Calculated properties

Compound & Symmetry & System & Functional & Remark & Result \\
\hline
Y3PdIn2Al3 & P31m & neutral H interstitial, 27-atom cell, from the pure elements & GGA-PBEsol & - & E_f -0.12 eV \\
HfCuSi2 & P4/nmm & - & PBEsol + SOC & - & vF,rms 0.55 ×10⁶ m/s; logarithmic moment ωln of the Eliashberg function 23 meV; α²F(ω)/ω-weighted RMS phonon energy 28 meV; product λ⟨ω²⟩ of electron-phonon coupling strength and mean-square phonon energy 280 meV²; median phonon energy weighted by α²F(ω)/ω 23 meV; energy of the highest-frequency phonon mode 48 meV \\
full-Heusler MnNi2Al & - & - & r²SCAN & - & minimum optical phonon frequency ω_min at the Γ point (imaginary modes negative) 194.7 1/cm \\
Na3La2UTe6 & #12 & - & r²SCAN+rVV10 & - & U spin moment magnitude (with SOC) 2.64 μB \\
C17H16ClCuN3O2 & #4 & - & HSE & - & largest sphere-integrated Cu moment magnitude 0.70 μB \\
TlSmSe2 & #166 & - & HSE & - & σ/τ at zero doping and T = 900 K 0.00030 ×10¹⁸ per Ω m s \\
Y4AsS3 & #139 & - & r²SCAN & - & reflectance at a wavelength of 450 nm 11 %; reflectance at a wavelength of 550 nm 29 %; reflectance at a wavelength of 633 nm 73 %; reflectance at a wavelength of 650 nm 76 % \\
Ir2GeAs & #26 & - & r²SCAN & - & unscreened plasma energy of the conduction electrons 3.69 eV; smallest eigenvalue of the unscreened plasma frequency tensor 2.59 eV; lowest-energy plasmon 22.31 eV; solar absorptance of an opaque sample 53 %; visible light transmittance of a 10 nm film 26 %; spectral width of the hyperbolic regime 0.17 eV \\
Ge & - & Mg interstitial migration, diamond-cubic, 2+ charge state & RPA+ on r²SCAN's orbitals & - & 3D migration barrier 0.76 eV \\
Au4InSb & #8 & - & r²SCAN & - & volume 22.1 Å³ per atom \\
NaSrSnNbO6 & #216 & - & HSE & - & calculated band gap 5.06 eV \\
CaAlB3O7 & #7 & - & r²SCAN & - & calculated band gap 6.33 eV \\
La2ScTe2S2 & I4/mmm & - & r²SCAN+rVV10 & - & interband imaginary permittivity ε″ at 0.5 eV 9.2; interband imaginary permittivity ε″ at 0.75 eV 3.1; interband imaginary permittivity ε″ at 1 eV 2.6; interband imaginary permittivity ε″ at 1.25 eV 3.0; interband imaginary permittivity ε″ at 1.5 eV 1.7; interband imaginary permittivity ε″ at 2 eV 1.9 \\
MgPd5 & #12 & - & r²SCAN & metallic, and in good metals electrons carry most of the heat & Pugh's ratio B/G 3.10; vl 4.69 km/s; transverse sound velocity 2.23 km/s; Debye-averaged speed of sound 2.51 km/s; Debye temperature (ΘD) 302 K; minimum lattice thermal conductivity 0.83 W/m-K \\
CsLuO2 & #194 & - & DFT-LDA & - & minimum optical phonon frequency ω_min at the Γ point (imaginary modes negative) 35.51 1/cm \\
ErNb6Sn5 & #166 & - & r²SCAN & - & absorption cross section per particle volume (C_abs/V) for a small sphere immersed in water, 400 to 700 nm 12 μm²/μm³; absorption cross section per particle volume (C_abs/V) for a small sphere immersed in water, 700 to 1350 nm 4.9 μm²/μm³ \\